| Compound | Space group | Case | Functional | Frequency below which heat is carried (50%) [cm-1] | Frequency below which heat is carried (90%) [cm-1] |
|---|---|---|---|---|---|
| monoclinic Ta6S | - | at 300 K | DFT (r2SCAN) | 49 | 138 |
| filled skutterudite Fe4ThP12 | - | at 300 K | DFT (r2SCAN) | 167 | 263 |
| Ba3LaYS6 | R-3c | at 300 K | r²SCAN+rVV10 | 37 | 132 |
| BeSO4 | I-4 | at 600 K | DFT (r2SCAN) | 116 | 267 |
| CrPO4F | C2/c | at 300 K | r²SCAN+U | 99 | 301 |
| GaMnCaSrO5 | C2 | at 600 K | r²SCAN+U | 63 | 311 |
| TaAlO4 | I4_1/a | at 300 K | DFT (r2SCAN) | 74 | 315 |
| BiYTe3 | R3m | at 300 K | r²SCAN+rVV10 | 30 | 69 |